compound & symmetry & system & functional & remark & result \\
\hline
SnGe$_8$Si$_3$ & P3m1, trigonal & - & GFN1-xTB (tight binding) & without LO-TO splitting & ω$_{max}$(Γ) 365 cm^-1 \\
Ag$_2$TeS$_3$ & Cc, monoclinic & neutral missing tellurium atom (v$_{\mathrm{Te}}$), in the tellurium-rich limit & r2SCAN & ends as S on Te's site beside a vacancy of S & total moment difference (final − initial) 0.0 μB \\
TaSr$_2$N$_3$ & C2/c, monoclinic & missing tantalum atom (v$_{\mathrm{Ta}}$), in the growth environment that most promotes this defect & r²SCAN with HSE06 band edges & - & formation energy for E$_F$ in the middle of the band gap 3.87 eV \\
PtPbLi$_4$O$_6$ & C2, monoclinic & - & HSE06 & - & computed bandgap 3.12 eV \\
Pt$_3$MgO$_6$ & Cmmm, orthorhombic & fluorine atom occupying an oxygen lattice site (F$_{\mathrm{O}}$), on the 4j site with fractional coordinates 0, 0.15, 0.5 & r²SCAN with HSE06 band edges & further charges may be stable & no-phonon line energy for electron trapping by the defect in charge state +1 0.73 eV; Franck–Condon shift for electron capture at charge +1 0.24 eV; mean energy of the phonons coupled to electron capture by a center of charge +1 38 meV; HR factor S, lower limit (e⁻ capture, charge state +1) 6.4; classical energy barrier to non-radiative electron capture by the defect in charge state +1 0.24 eV; E$_{em}$ (radiative e⁻ capture, initial charge +1) 0.48 eV \\
Fm-3m Ir(100) on Fm-3m LiH(100), fit 2 & - & - & r²SCAN+rVV10 with HSE06 band edges & this method failed a lab check: a barrier's change between two metals on one substrate & Φ$_{Bn}$ 0.234 eV; Φ$_{Bp}$ 3.73 eV \\
Pb4Bi2O & I4/mmm & - & r²SCAN+rVV10 & - & formation energy -0.27 eV/atom \\
Pt$_{14}$PdMg & P4/mmm, tetragonal & - & r2SCAN & - & ε$_1$ at 633 nm -24; optical dielectric constant (imaginary part, 633 nm) 21 \\
Pd$_5$CoSi$_2$ & P2$_1$/m, monoclinic & (10-1)-oriented surface & r2SCAN & - & surface energy 1.61 J/m² \\
C$_{24}$H$_{30}$N$_6$O$_6$S$_2$ & P-1, triclinic & - & r²SCAN+rVV10 & - & hole effective mass m$_h$* at 9° from the b* axis 3.6 m0; effective mass of holes at 8° to the a-axis 10 m0 \\
HfCrN$_2$ & I4$_1$/amd, tetragonal & - & r2SCAN & - & R(450 nm) 19 %; R(550 nm) 32 %; R(633 nm) 55 %; R(650 nm) 57 % \\
In$_2$SbP & P-4m2, tetragonal & - & HSE06 & - & optical dielectric constant 11.9; index of refraction 3.45; birefringence Δn 0.012; below-bandgap Fresnel reflectance 0.303; electronic polarizability α$_e$ 22.3 Å³ per formula unit \\
SrSn$_2$As$_2$(0001) grown on LaZn$_5$(10-10) & - & - & r²SCAN+rVV10 & - & work of interfacial separation 1.01 J/m²; shortest film–substrate distance 2.70 Å; Φ(SrSn$_2$As$_2$) − Φ(LaZn$_5$) 0.55 eV \\
La4Bi2S9 & Pnma & (001) surface, ending in S over Bi & r²SCAN+rVV10 & - & S surface-atom displacement along the outward normal, referenced to the slab center -0.14 Å \\
Ba$_6$SbAs$_2$P & P2$_1$/c, monoclinic & - & r²SCAN+rVV10 & - & E(VB) − E(VB−1) 0.00 eV \\
IrNiW$_2$ & Pmm2, orthorhombic & - & r2SCAN & - & imaginary dielectric function ε$_2$ (interband only) at 3 eV 26; imaginary dielectric function ε$_2$ (interband only) at 5 eV 16 \\
AlNi$_4$Zr$_2$Si$_3$ & P-4m2, tetragonal & - & r2SCAN & - & Zr-4d N(E$_F$) per eV per Zr atom 0.67; Ni-3d N(E$_F$) per eV per Ni atom 0.45; Al-3p N(E$_F$) per eV per Al atom 0.17; Si-3p N(E$_F$) per eV per Si atom 0.22 \\
MgV6O15 & Cm & - & r²SCAN+U & - & V-3d N(E$_F$) per eV per V atom 0.13; O-2p N(E$_F$) per eV per O atom 0.016 \\
Pd$_5$Mg$_3$ & Cmmm, orthorhombic & - & r2SCAN & - & shear modulus 43.6 GPa; Young's modulus 117 GPa; Poisson's ratio σ 0.34; ρ 8.16 g/cm³; incompressibility K 123 GPa; universal elastic anisotropy index 2.3 \\
Cs2Na(CO3)2 & R-3m & - & HSE06 & - & computed bandgap 0.00 eV \\
ZnGaInO$_4$ & P2/m, monoclinic & gallium–tin complex (Ga$_{\mathrm{Zn}}$–Sn$_{\mathrm{In}}$), ordered alloy structure & r2SCAN & - & pairing energy (> 0 is attractive) for Ga$_{\mathrm{Zn}}$[+1] + Sn$_{\mathrm{In}}$[+1] → (Ga$_{\mathrm{Zn}}$-Sn$_{\mathrm{In}}$)[+2] -0.33 eV \\
Co$_2$La$_2$Te & P6$_3$/mmc, hexagonal & - & r²SCAN + spin-orbit coupling & - & local orbital moment on Co for spin quantisation along the c axis 0.075 μB; orbital moment of Co for a-axis magnetisation 0.071 μB \\
Mg$_3$SbN & Pm-3m, cubic & (110)-oriented surface, top layer half a layer of Mg, then MgSbN, from the bulk band edges & r2SCAN & - & VBM depth below vacuum 3.16 eV \\
BaSr2AlO4F & I4/mcm & holes & HSE06 + spin-orbit coupling & - & Seebeck coefficient (1e+18 cm⁻³ doping, 900 K) 785 μV K⁻¹; Seebeck coefficient (1e+19 cm⁻³ doping, 900 K) 587 μV K⁻¹; Seebeck coefficient (1e+20 cm⁻³ doping, 900 K) 389 μV K⁻¹; Seebeck coefficient (1e+21 cm⁻³ doping, 900 K) 192 μV K⁻¹ \\